strontium yttrium rhodium oxide (Sr<sub>3</sub>YRhO<sub>6</sub>) (R-3c, No. 167), at a temperature of 300 K; r2SCAN meta-GGA; 50% thermal conductivity accumulation frequency at 100 nm grain size: 89 1/cm; 90% thermal conductivity accumulation frequency at 100 nm grain size: 221 1/cm